Simulation summary

Formula & Symmetry & Case & Theory & Remark & Result & experiment \\
\hline
C15H18Cl2S2 & C2/c & - & HSE & - & calculated E$_g$^dir 4.45 eV; calculated band-gap energy (incl. SOC) 4.41 eV & - \\
orthorhombic Ca$_2$Ge & Pnma & - & r2SCANh & - & calculated E$_g$^dir 0.97 eV & - \\
orthorhombic Cs$_2$ZrSe$_3$ & Cmcm & - & HSE & - & calculated E$_g$^dir 2.14 eV & - \\
trigonal Lu$_2$SiBr$_2$ & P-3m1 & - & r2SCAN+D4 & - & calculated E$_g$^dir 0.63 eV & - \\
monoclinic NaBeInF$_4$ & P2$_1$/m & - & r2SCAN+rVV10 & - & calculated E$_g$^dir 3.69 eV & - \\
CaO & - & structure from r2SCAN relaxation & G₀W₀@r2SCAN & - & calculated E$_g$^dir 7.08 eV & smallest direct gap 6.88 eV (NaCl type, single crystal, 2 K, direct gap at X point) \\
tetragonal Ac$_2$HfN$_2$Se$_2$ & I4/mmm & - & HSE & - & calculated E$_g$^dir 2.07 eV; calculated band-gap energy (incl. SOC) 1.79 eV; calculated minimum direct band gap with spin-orbit coupling 1.87 eV & - \\
hexagonal SmZn$_3$P$_3$ & P6$_3$/mmc & - & HSE & 4f levels left out & calculated E$_g$^dir 1.79 eV & - \\
orthorhombic Rb$_5$AgO$_2$(CO$_3$) & Pmm2 & - & HSE & - & calculated E$_g$^dir 2.49 eV; calculated band-gap energy (incl. SOC) 2.46 eV & - \\
trigonal RbSc$_3$Zr$_2$N$_6$ & P-3m1 & - & r²SCAN & - & calculated E$_g$^dir 1.88 eV & - \\
orthorhombic CsDyZnTe$_3$ & Cmcm & - & HSE & 4f levels left out & calculated E$_g$^dir 2.09 eV; calculated band-gap energy (incl. SOC) 1.83 eV; calculated minimum direct band gap with spin-orbit coupling 1.86 eV & band gap 2.12 eV (orthorhombic, approximate) \\
orthorhombic Mg$_2$ZnS$_3$ & Imm2 & - & HSE & - & calculated E$_g$^dir 4.08 eV & - \\
AgScP2Se6 & P-31c & - & r2SCAN+rVV10 & - & calculated E$_g$^dir 1.80 eV & - \\
tetragonal InPaO$_4$ & I4$_1$/a & - & r²SCAN & - & calculated E$_g$^dir 3.50 eV & - \\
K3Y2AcO6 & C2/m & - & HSE & - & calculated E$_g$^dir 5.17 eV; calculated band-gap energy (incl. SOC) 4.74 eV; calculated minimum direct band gap with spin-orbit coupling 4.95 eV & - \\
tetragonal Ba$_2$Sr$_2$Sb$_2$S & I4/mmm & - & r2SCAN+rVV10 & - & calculated E$_g$^dir 1.02 eV; calculated band-gap energy (incl. SOC) 0.78 eV & - \\
K3WO(SH)S3 & Pmn21 & - & HSE & - & calculated E$_g$^dir 3.27 eV; calculated band-gap energy (incl. SOC) 3.25 eV; calculated minimum direct band gap with spin-orbit coupling 3.25 eV & - \\
La3NiAlS7 & P63 & - & HSE & - & calculated E$_g$^dir 3.08 eV & - \\
monoclinic C$_9$H$_{10}$N$_2$OS & P2$_1$ & - & HSE & - & calculated E$_g$^dir 3.60 eV; calculated band-gap energy (incl. SOC) 3.60 eV & - \\
triclinic Zr$_2$ON$_2$ & P1 & - & HSE & - & calculated E$_g$^dir 2.95 eV; calculated band-gap energy (incl. SOC) 2.91 eV & - \\
monoclinic Na$_3$Bi$_2$PuS$_6$ & C2/m & - & HSE & - & calculated E$_g$^dir 2.82 eV & - \\
tetragonal AlTiSbO$_6$ & P4$_2$nm & - & HSE & - & calculated E$_g$^dir 3.36 eV & - \\
PrSbO4 & P21/c & - & HSE & 4f levels left out & calculated E$_g$^dir 4.12 eV; calculated band-gap energy (incl. SOC) 4.08 eV; calculated minimum direct band gap with spin-orbit coupling 4.11 eV & - \\
C₁₀H₁₅CaNO₉P₂ & P1̄ & - & HSE & - & calculated E$_g$^dir 4.63 eV; calculated band-gap energy (incl. SOC) 4.61 eV & - \\
Cd3IrO6 & P-31c & - & HSE & - & calculated E$_g$^dir 1.58 eV & - \\
Ti$_{2}$I$_{3}$Br$_{3}$ & Pm & - & HSE & - & calculated E$_g$^dir 2.27 eV; calculated band-gap energy (incl. SOC) 2.23 eV & - \\
trigonal Sr$_2$Zn$_2$O$_2$TeS & P3m1 & - & HSE & - & calculated E$_g$^dir 1.61 eV; calculated band-gap energy (incl. SOC) 1.30 eV; calculated minimum direct band gap with spin-orbit coupling 1.30 eV & - \\
rhombohedral TlCeBr$_6$ & R-3 & - & HSE & - & calculated E$_g$^dir 0.69 eV & - \\
hexagonal WMo$_2$Se$_6$ & P-6m2 & - & HSE & - & calculated E$_g$^dir 1.70 eV; calculated band-gap energy (incl. SOC) 1.35 eV; calculated minimum direct band gap with spin-orbit coupling 1.38 eV & - \\
trigonal Pt$_2$ZrO$_6$ & P-31m & - & HSE & - & calculated E$_g$^dir 3.25 eV; calculated band-gap energy (incl. SOC) 3.03 eV; calculated minimum direct band gap with spin-orbit coupling 3.03 eV & - \\
rhombohedral MgV(CO$_3$)$_2$ & R-3 & - & HSE & - & calculated E$_g$^dir 4.06 eV & - \\
Tb3YN4 & Cmmm & - & HSE & 4f levels left out & calculated E$_g$^dir 0.86 eV & - \\